DFT results

PBEsol + spin-orbit coupling gives Bi-IV (Cmce) a Drude plasma energy of 4.1 eV, a r.m.s. band velocity at the Fermi level of 0.59 ×10⁶ m/s, an ω_log of 3.6 meV, a coupling-weighted RMS phonon energy of 4.8 meV, a λ⟨ω²⟩ of 52 meV² and a phonon energy ħω where cumulative λ(ω) reaches λ/2 of 3.7 meV.
r²SCAN predicts that Ti3Mn2Ag (P4/mmm) has a Drude plasma energy of 3.5 eV, a r.m.s. band velocity at the Fermi level of 0.37 ×10⁶ m/s, a density of states at the Fermi level for both spins of 0.50 per eV per atom, an Eliashberg coupling constant λ of 0.32, a λ_tr of 0.32 and an energy below which phonons contribute 50% of the transport coupling constant λ_tr of 22 meV.
PBEsol + spin-orbit coupling predicts that BaPtGe3 (I4mm) has a plasma frequency along the a axis of 4.6 eV and an ω_p (E ∥ c) of 3.9 eV.
r²SCAN gives CaRh3B2 (calcium rhodium boride) (P6/mmm) a Drude plasma energy of 3.8 eV, a r.m.s. band velocity at the Fermi level of 0.65 ×10⁶ m/s, an ω_log of 26 meV, a coupling-weighted RMS phonon energy of 39 meV, a λ⟨ω²⟩ of 210 meV² and a phonon energy ħω where cumulative λ(ω) reaches λ/2 of 21 meV.
PBEsol + spin-orbit coupling gives ZrTaN (zirconium tantalum nitride) (P4/nmm) a Drude plasma energy of 5.1 eV, a r.m.s. band velocity at the Fermi level of 0.53 ×10⁶ m/s, an ω_log of 21 meV, a coupling-weighted RMS phonon energy of 33 meV, a λ⟨ω²⟩ of 520 meV² and a phonon energy ħω where cumulative λ(ω) reaches λ/2 of 20 meV.
r²SCAN gives LaPdAg2 intermetallic (Cmcm) a plasma frequency along the a axis of 4.1 eV, a Drude plasma frequency along b of 2.4 eV and an ω_p (E ∥ c) of 4.2 eV.
r²SCAN predicts that MoNi4 intermetallic (I4/m) has a plasma frequency along the a axis of 3.0 eV and an ω_p (E ∥ c) of 3.8 eV.
r²SCAN predicts that Nb6Zn7 (R-3m) has a plasma frequency along the a axis of 2.0 eV and an ω_p (E ∥ c) of 2.7 eV.
r²SCAN predicts that TmZn12 (I4/mmm) has a Drude plasma energy of 6.0 eV, a r.m.s. band velocity at the Fermi level of 1.09 ×10⁶ m/s, an ω_log of 12 meV, a coupling-weighted RMS phonon energy of 15 meV, a λ⟨ω²⟩ of 65 meV² and a phonon energy ħω where cumulative λ(ω) reaches λ/2 of 12 meV.
r²SCAN gives PaPt3 intermetallic (P63/mmc) a Drude plasma energy of 3.4 eV, a r.m.s. band velocity at the Fermi level of 0.42 ×10⁶ m/s, an ω_log of 9.8 meV, a coupling-weighted RMS phonon energy of 11 meV, a λ⟨ω²⟩ of 35 meV² and a phonon energy ħω where cumulative λ(ω) reaches λ/2 of 9.5 meV.
r²SCAN gives Zr3CuO (zirconium copper oxide) (Cmcm) a Drude plasma energy of 3.1 eV, a r.m.s. band velocity at the Fermi level of 0.28 ×10⁶ m/s, a density of states at the Fermi level for both spins of 0.74 per eV per atom, an Eliashberg coupling constant λ of 0.73, a λ_tr of 0.79 and an energy below which phonons contribute 50% of the transport coupling constant λ_tr of 14 meV.
r²SCAN predicts that Hf2Au intermetallic (I4/mmm) has a Drude plasma energy of 3.8 eV, a r.m.s. band velocity at the Fermi level of 0.65 ×10⁶ m/s, an ω_log of 7.5 meV, a coupling-weighted RMS phonon energy of 9.7 meV, a λ⟨ω²⟩ of 25 meV² and a phonon energy ħω where cumulative λ(ω) reaches λ/2 of 7.2 meV.
r²SCAN gives Ti3Mn2Pt intermetallic (P4/mmm) a plasma frequency along the a axis of 3.6 eV and an ω_p (E ∥ c) of 2.7 eV.
r²SCAN predicts that LaGa2Al2 intermetallic (I4/mmm) has a plasma frequency along the a axis of 4.9 eV and an ω_p (E ∥ c) of 6.0 eV.
PBEsol + spin-orbit coupling gives Ta5Sb4 (tantalum antimonide) (I4/m) a Drude plasma energy of 2.5 eV, a r.m.s. band velocity at the Fermi level of 0.34 ×10⁶ m/s, an ω_log of 13 meV, a coupling-weighted RMS phonon energy of 16 meV, a λ⟨ω²⟩ of 67 meV² and a phonon energy ħω where cumulative λ(ω) reaches λ/2 of 13 meV.
r²SCAN gives zirconium diarsenide (Pnma) a Drude plasma energy of 1.8 eV, a r.m.s. band velocity at the Fermi level of 0.45 ×10⁶ m/s, a density of states at the Fermi level for both spins of 0.12 per eV per atom, an Eliashberg coupling constant λ of 0.15, a λ_tr of 0.15 and an energy below which phonons contribute 50% of the transport coupling constant λ_tr of 21 meV.
r²SCAN gives ZrIrSi (Pnma) a Drude plasma energy of 2.9 eV, a r.m.s. band velocity at the Fermi level of 0.31 ×10⁶ m/s, a density of states at the Fermi level for both spins of 0.56 per eV per atom, an Eliashberg coupling constant λ of 0.69, a λ_tr of 0.73 and an energy below which phonons contribute 50% of the transport coupling constant λ_tr of 14 meV.
r²SCAN gives Nb2CTeSe (P3m1) a Drude plasma energy of 1.9 eV, a r.m.s. band velocity at the Fermi level of 0.37 ×10⁶ m/s, a density of states at the Fermi level for both spins of 0.19 per eV per atom, an Eliashberg coupling constant λ of 0.31, a λ_tr of 0.32 and an energy below which phonons contribute 50% of the transport coupling constant λ_tr of 18 meV.
r²SCAN predicts that YZnGe (yttrium zinc germanide) (P63/mmc) has a Drude plasma energy of 2.7 eV, a r.m.s. band velocity at the Fermi level of 0.57 ×10⁶ m/s, an ω_log of 15 meV, a coupling-weighted RMS phonon energy of 17 meV, a λ⟨ω²⟩ of 56 meV² and a phonon energy ħω where cumulative λ(ω) reaches λ/2 of 15 meV.
r²SCAN predicts that Sm2InGe2 (samarium indium germanide) (P4/mbm) has a plasma frequency along the a axis of 3.2 eV and an ω_p (E ∥ c) of 4.0 eV.
r²SCAN gives LuZnSn2 intermetallic (P4/nmm) a plasma frequency along the a axis of 6.1 eV and an ω_p (E ∥ c) of 4.4 eV.